Calculated properties

Task: estimate the DFT-HSE06 result for ScSF in Pmmn.
Answer: calculated band-gap energy 2.7 eV